Computed values

MgNi3B2 (space group P6422), electrons by r2SCAN with spin–orbit coupling (remark: The undoped crystal's own electrons and holes change the coefficient by 10 μV/K or more up to 10²¹ per cm³ at 300 K, up to 10²¹ at 600 K and up to 10²¹ at 900 K, and the second set's often at heavier doping and lower temperature too. Those values, of which some even have their sign reversed, hang on the overlap, and on giving electrons and holes the same relaxation time. r2SCAN can close a real gap) → absolute Seebeck coefficient S(T = 900 K) at doping level N = 1e+18 cm⁻³ 26 uV/K, absolute Seebeck coefficient S(T = 900 K) at doping level N = 1e+19 cm⁻³ 26 uV/K, absolute Seebeck coefficient S(T = 900 K) at doping level N = 1e+20 cm⁻³ 25 uV/K, absolute Seebeck coefficient S(T = 900 K) at doping level N = 1e+21 cm⁻³ 9 uV/K
trirutile zinc antimonate, hole transport by HSE06 with spin–orbit coupling → absolute Seebeck coefficient S(T = 900 K) at doping level N = 1e+18 cm⁻³ 830 uV/K, absolute Seebeck coefficient S(T = 900 K) at doping level N = 1e+19 cm⁻³ 632 uV/K, absolute Seebeck coefficient S(T = 900 K) at doping level N = 1e+20 cm⁻³ 433 uV/K, absolute Seebeck coefficient S(T = 900 K) at doping level N = 1e+21 cm⁻³ 235 uV/K
orthorhombic Sr2ScInS5 (space group #36), electrons in the conduction band by r2SCAN with spin–orbit coupling → absolute Seebeck coefficient S(T = 900 K) at doping level N = 1e+18 cm⁻³ -612 uV/K, absolute Seebeck coefficient S(T = 900 K) at doping level N = 1e+19 cm⁻³ -414 uV/K, absolute Seebeck coefficient S(T = 900 K) at doping level N = 1e+20 cm⁻³ -223 uV/K, absolute Seebeck coefficient S(T = 900 K) at doping level N = 1e+21 cm⁻³ -67 uV/K
CdCrO4 (space group Cmcm), holes by HSE06 with spin–orbit coupling → absolute Seebeck coefficient S(T = 900 K) at doping level N = 1e+18 cm⁻³ 745 uV/K, absolute Seebeck coefficient S(T = 900 K) at doping level N = 1e+19 cm⁻³ 547 uV/K, absolute Seebeck coefficient S(T = 900 K) at doping level N = 1e+20 cm⁻³ 353 uV/K, absolute Seebeck coefficient S(T = 900 K) at doping level N = 1e+21 cm⁻³ 187 uV/K
BaSrZn2F8 (space group I-4), electrons by HSE06 with spin–orbit coupling → absolute Seebeck coefficient S(T = 900 K) at doping level N = 1e+18 cm⁻³ -560 uV/K, absolute Seebeck coefficient S(T = 900 K) at doping level N = 1e+19 cm⁻³ -363 uV/K, absolute Seebeck coefficient S(T = 900 K) at doping level N = 1e+20 cm⁻³ -177 uV/K
monoclinic silver selenite (space group #14), electrons in the conduction band by r2SCAN with spin–orbit coupling → absolute Seebeck coefficient S(T = 900 K) at doping level N = 1e+18 cm⁻³ -630 uV/K, absolute Seebeck coefficient S(T = 900 K) at doping level N = 1e+19 cm⁻³ -432 uV/K, absolute Seebeck coefficient S(T = 900 K) at doping level N = 1e+20 cm⁻³ -240 uV/K, absolute Seebeck coefficient S(T = 900 K) at doping level N = 1e+21 cm⁻³ -76 uV/K
orthorhombic UTiNb2O10 (space group #70), electrons in the conduction band by HSE06 with spin–orbit coupling (remark: The electrons are so heavy that they may hop rather than move in bands, which the calculation assumes) → absolute Seebeck coefficient S(T = 900 K) at doping level N = 1e+18 cm⁻³ -836 uV/K, absolute Seebeck coefficient S(T = 900 K) at doping level N = 1e+19 cm⁻³ -638 uV/K, absolute Seebeck coefficient S(T = 900 K) at doping level N = 1e+20 cm⁻³ -439 uV/K, absolute Seebeck coefficient S(T = 900 K) at doping level N = 1e+21 cm⁻³ -237 uV/K
rhombohedral indium triphosphide (space group #166), hole transport by HSE06 with spin–orbit coupling → absolute Seebeck coefficient S(T = 900 K) at doping level N = 1e+18 cm⁻³ 20 uV/K, absolute Seebeck coefficient S(T = 900 K) at doping level N = 1e+19 cm⁻³ 20 uV/K, absolute Seebeck coefficient S(T = 900 K) at doping level N = 1e+20 cm⁻³ 27 uV/K, absolute Seebeck coefficient S(T = 900 K) at doping level N = 1e+21 cm⁻³ 61 uV/K
rhombohedral ordered ZnSe0.8S0.2 (space group #160), electrons in the conduction band by r2SCAN with spin–orbit coupling → absolute Seebeck coefficient S(T = 900 K) at doping level N = 1e+18 cm⁻³ -393 uV/K, absolute Seebeck coefficient S(T = 900 K) at doping level N = 1e+19 cm⁻³ -205 uV/K, absolute Seebeck coefficient S(T = 900 K) at doping level N = 1e+20 cm⁻³ -67 uV/K
orthorhombic indium(III) sulfide (space group #36), electrons in the conduction band by HSE06 with spin–orbit coupling → absolute Seebeck coefficient S(T = 900 K) at doping level N = 1e+18 cm⁻³ -424 uV/K, absolute Seebeck coefficient S(T = 900 K) at doping level N = 1e+19 cm⁻³ -232 uV/K, absolute Seebeck coefficient S(T = 900 K) at doping level N = 1e+20 cm⁻³ -81 uV/K
triclinic C16H20FeN14S2 (space group #2), hole transport by r2SCAN with spin–orbit coupling (remark: The holes are so heavy that they may hop rather than move in bands, which the calculation assumes) → absolute Seebeck coefficient S(T = 900 K) at doping level N = 1e+18 cm⁻³ 813 uV/K, absolute Seebeck coefficient S(T = 900 K) at doping level N = 1e+19 cm⁻³ 615 uV/K, absolute Seebeck coefficient S(T = 900 K) at doping level N = 1e+20 cm⁻³ 416 uV/K, absolute Seebeck coefficient S(T = 900 K) at doping level N = 1e+21 cm⁻³ 217 uV/K
trigonal magnesium antimonide (space group #164), hole transport by HSE06 with spin–orbit coupling → absolute Seebeck coefficient S(T = 900 K) at doping level N = 1e+18 cm⁻³ -107 uV/K, absolute Seebeck coefficient S(T = 900 K) at doping level N = 1e+19 cm⁻³ 215 uV/K, absolute Seebeck coefficient S(T = 900 K) at doping level N = 1e+20 cm⁻³ 161 uV/K